Calculated properties

We ran GAM on Pt2CuAl [Pmmm, no. 47] and found that its unit cell volume (Z = 1) is 56.95 Å³ and its volume per atom is 14.24 Å³.
When PbZn4S2Se3 [R3m, no. 160] is calculated with MACE-MPA-0 (machine-learned potential), the unit cell volume (hexagonal axes) is 750.1 Å³ and the number of atoms in the cell is 30.
We ran PBEsol on Ag3PdNi [P2/m, no. 10] and found that its unit cell volume (10 atoms) is 149.5 Å³.
We ran r²SCAN on La2PdAu [Amm2] and found that its unit cell volume is 214.0 Å³ and its number of formula units Z is 2.
We ran r²SCAN on NaMgCoH6 [F-43m] and found that its unit cell volume (36 atoms) is 329.4 Å³.
When Sr2ScTaO6 [C2/c] is calculated with r2SCAN+D3(BJ), the unit cell volume is 519.2 Å³, the number of formula units Z is 4 and the volume per atom is 12.98 Å³.
When Bi4Sb2Se9 [P-1, no. 2] is calculated with HSE06+D3, the unit cell volume (Z = 1) is 429.0 Å³ and the volume per atom is 28.60 Å³.
We ran HSE06 on TiZr5C3 [R3, no. 146] and found that its unit cell volume (hexagonal axes) is 449.0 Å³ and its number of atoms in the cell is 27.
We ran PET-OMat-S (machine-learned potential) on KP2 [Fd-3m] and found that its unit cell volume is 485.8 Å³, its number of atoms in the cell is 24 and its volume per atom is 20.24 Å³.
We ran BEEF-vdW on TaW2Ru2 [I4/mmm, no. 139] and found that its unit cell volume is 160.3 Å³ and its number of atoms in the cell is 10.
We ran r²SCAN on Li2MnTl [Fm-3m, no. 225] and found that its unit cell volume is 271.2 Å³, its number of atoms in the cell is 16 and its volume per atom is 16.95 Å³.
We ran HSE06 on SrNiRuSi2 [F222] and found that its unit cell volume (Z = 4) is 346.4 Å³ and its volume per atom is 17.32 Å³.